Q: What does optB88-vdW give for LaPdGaAl (R3m, #160)?
A: The unit cell volume (hexagonal axes) is 261.9 Å³ and the number of formula units Z is 3.

Q: What does PET-OMAD-S (machine-learned potential) give for NaBSiS4 (I-4)?
A: The unit-cell volume (Z = 2) is 279.7 Å³.

Task: estimate the GGA-PBE result for TaMo (Pm-3m, #221).
Answer: conventional cell volume 33.79 Å³ and number of formula units Z 1

Task: estimate the r²SCAN result for Ir7Zn (Fm-3m).
Answer: conventional cell volume 451.5 Å³ and number of formula units Z 4

Task: estimate the r²SCAN result for Na4SSe (R-3m, #166).
Answer: volume of the conventional unit cell (hexagonal axes) 437.3 Å³ and number of formula units Z 3

Q: What does r2SCAN+U give for NaMnOF2 (Cmcm, #63)?
A: The cell volume is 240.2 Å³, the number of formula units Z is 4 and the volume per atom is 12.01 Å³.

Q: What does GGA-PBEsol give for Zn7S4Se3 (R3m, #160)?
A: The conventional cell volume (hexagonal axes, 42 atoms) is 863.9 Å³ and the volume per atom is 20.57 Å³.

Task: estimate the MACE-MPA-0 (machine-learned potential) result for V4Ir (C2/m, #12).
Answer: volume of the conventional unit cell (10 atoms) 136.6 Å³ and volume per atom 13.66 Å³

Q: What does r²SCAN give for Ti5InC4 (R3m)?
A: The unit cell volume (hexagonal axes) is 363.0 Å³ and the number of atoms in the cell is 30.

Q: What does PET-OMat-S (machine-learned potential) give for WMoTaC3 (P-6, #174)?
A: The cell volume (6 atoms) is 64.92 Å³.

Task: estimate the GGA-PBEsol result for Cu2HgGeS2Se2 (P1).
Answer: volume of the conventional unit cell 169.7 Å³, number of atoms in the cell 8 and volume per atom 21.21 Å³

Q: What does r²SCAN give for NaLaOsH6 (F-43m, #216)?
A: The unit-cell volume (Z = 4) is 393.1 Å³.

Q: What does PET-OMAD-S (machine-learned potential) give for CsLiMgS2 (I-4m2, #119)?
A: The conventional cell volume is 239.1 Å³ and the number of formula units Z is 2.

Task: estimate the r²SCAN result for Co2VSb (Fm-3m, #225).
Answer: cell volume V 214.7 Å³ and number of atoms in the cell 16

Q: What does r²SCAN give for Ag3CuZnBeSi2Se7S (P1, #1)?
A: The cell volume V is 353.6 Å³ and the number of formula units Z is 1.

Q: What does GGA-PBEsol give for CoPd7 (I4/mmm, #139)?
A: The cell volume is 226.5 Å³ and the number of formula units Z is 2.